First-principles data

Task: estimate the DFT-r2SCAN result for Ir₂VGa [I4/mmm].
Answer: unscreened free-electron (Drude) plasma energy 3.77 eV, smallest principal value of unscreened ħω_p 2.65 eV, lowest plasmon frequency 14.30 eV, total solar absorptance of an opaque surface 43 %, T_vis of a 10 nm film 13 % and bandwidth of hyperbolic dispersion 0.00 eV

Task: estimate the DFT-r2SCAN result for the (0001) surface plane of TbGa₃ [P6₃/mmc].
Answer: surface energy 1.19 J m⁻²

Q: What does DFT-HSE06 give for the Li(Ag) defect in CaAg₂In₅ [Immm] (site fraction 1/6)?
A: The energy of substitution is -0.27 eV.

Task: estimate the r²SCAN+rVV10 result for BaB₂Se₆ (001) on a Mg₂Ge (110) substrate.
Answer: work of separation 0.866 J m⁻², shortest interfacial contact distance 2.41 angstrom and dipole-induced potential shift at the interface 0.955 eV

Q: What does optB88-vdW+U+SOC give for Gd₂AgZn [P4/mmm] (biaxially strained by -2% in the (001) plane)?
A: The magnetic moment per atom is 3.72 μ_B/atom.

Q: What does DFT-PBEsol give for Mg₃In₂O₆ [R3m]?
A: The formation energy per atom is -2.14 eV atom⁻¹.

Q: What does HSE06 with spin–orbit coupling give for electrons in Ge₇Si₂₅ [P1]?
A: The Seebeck coefficient S at T = 900 K and doping concentration 1e+18 cm⁻³ is -602 uV/K, the Seebeck coefficient S at T = 900 K and doping concentration 1e+19 cm⁻³ is -449 uV/K, the Seebeck coefficient S at T = 900 K and doping concentration 1e+20 cm⁻³ is -256 uV/K and the Seebeck coefficient S at T = 900 K and doping concentration 1e+21 cm⁻³ is -94 uV/K.

Task: estimate the DFT-r2SCAN result for Hf₄Ni₃Rh [Pmm2].
Answer: ρλ product along the least favorable axis 15.5 ×10⁻¹⁶ Ω m²